Simulation summary

Q: What does rVV10 give for C7H4BrNSe (P2_1, No. 4)?
A: The volume of the conventional unit cell is 356.1 Å³ and the number of formula units Z is 2.